Calculated properties

MgY2Cu (P4/mmm) | r2SCAN | conventional cell volume: 97.67 Å³ | number of atoms in the cell: 4 | volume per atom: 24.42 Å³
tetragonal Sc4NiCu3 (P4/mmm) | optB86b-vdW | cell volume (Z = 1): 132.0 Å³
rhombohedral NaNb3Mo2O14 (R32) | HSE06 | volume of the unit cell (hexagonal axes, Z = 3): 974.4 Å³
monoclinic Li2TiO3 (lithium metatitanate) (C2/c) | vdW-DF-cx | unit cell volume (24 atoms): 208.7 Å³ | volume per atom: 8.696 Å³
cubic Fe2Ni21B6 (Fm-3m) | r2SCAN | cell volume V: 1110 Å³ | number of formula units Z: 4
cubic MgPd2Sn (Fm-3m) | r2SCAN | cell volume (16 atoms): 267.2 Å³ | volume per atom: 16.70 Å³
RbAg2PS4 (I-42m) | r2SCAN+rVV10 | volume of the unit cell (16 atoms): 364.2 Å³
Cu3PS4 (Pmn21) | LAK | unit cell volume: 289.1 Å³ | number of atoms in the cell: 16
monoclinic AgSiTe2 (P21/c) | r2SCAN+rVV10 | unit-cell volume (32 atoms): 984.6 Å³
orthorhombic MgCN2 (magnesium cyanamide) (Pnma) | rMS-RPBEl | cell volume: 176.5 Å³ | number of formula units Z: 4
orthorhombic MgZn2NiO4 (Cmmm) | r2SCAN | unit cell volume (Z = 2): 151.4 Å³
triclinic K2Mn(SO4)2·2H2O (P-1) | r2SCAN+rVV10 | volume of the unit cell (38 atoms): 436.6 Å³
CsBi2Br7 (P-1) | r2SCAN+rVV10 | conventional cell volume: 716.0 Å³ | number of atoms in the cell: 20
WAu3 (Fm-3m) | TPSS | unit cell volume: 271.6 Å³ | number of atoms in the cell: 16 | volume per atom: 16.98 Å³
monoclinic Cu2ScAlO4 (C2/m) | SevenNet-l3i5 (machine-learned potential) | unit cell volume: 186.3 Å³ | number of atoms in the cell: 16 | volume per atom: 11.64 Å³
orthorhombic WMoRu2 (Pmmm) | revTPSS | volume of the conventional unit cell: 57.86 Å³ | number of formula units Z: 1
LaY2In (P4/mmm) | LDA | volume of the unit cell (Z = 1): 111.2 Å³
Cs2CrO4 (Pnma) | RPBE | cell volume (28 atoms): 703.6 Å³
rhombohedral ordered AlP0.4As0.6 (R3m) | PBEsol | volume of the conventional unit cell (hexagonal axes, 30 atoms): 657.2 Å³ | volume per atom: 21.91 Å³
CsRbSe2 (Imm2) | r2SCAN | unit cell volume: 367.8 Å³ | number of atoms in the cell: 8
tetragonal FePd5P (P4/mmm) | r2SCAN | volume of the unit cell (7 atoms): 102.7 Å³
SrAuSi2 (Cmcm) | HSE06 | cell volume (Z = 4): 336.8 Å³
hexagonal Sr2PdSi3 (P6/mmm) | r2SCAN | unit cell volume (12 atoms): 276.6 Å³
trigonal BeZnTe2 (P3m1) | r2SCAN | unit cell volume (Z = 1): 102.4 Å³ | volume per atom: 25.60 Å³
Zn2PBr (I-42d) | PET-MAD-S 1.6 (machine-learned potential) | unit cell volume: 374.3 Å³ | number of formula units Z: 4 | volume per atom: 23.39 Å³
CdZn3S3Te (Cm) | WC | volume of the conventional unit cell: 367.4 Å³ | number of atoms in the cell: 16
monoclinic Ir4ZnAlB4 (C2/m) | r2SCAN | volume of the unit cell (Z = 2): 224.0 Å³
monoclinic Ba3Ag2S4 (C2/m) | r2SCAN+rVV10 | unit cell volume (18 atoms): 471.8 Å³
triclinic CsSn15Te15I (P1) | r2SCAN+rVV10 | conventional cell volume (32 atoms): 1068 Å³
tetragonal PtCuAl3 (I4mm) | PET-OMat-S (machine-learned potential) | unit cell volume: 145.4 Å³ | number of formula units Z: 2
GdFeO3 (Pnma) | r2SCAN+U | conventional cell volume: 230.8 Å³ | number of formula units Z: 4
tetragonal RuPd4Al5 (P4/mmm) | r2SCAN | volume of the conventional unit cell (10 atoms): 139.9 Å³ | volume per atom: 13.99 Å³